Compound	Symmetry	Theory	Inverse screening length [Å⁻¹]
NbLuBa2O6	No. 225	a fit to the RPA's screening (on r2SCAN's bands)	1.43
CdLi2GeSe4	No. 121	a fit to the RPA's screening (on r2SCAN's bands)	1.16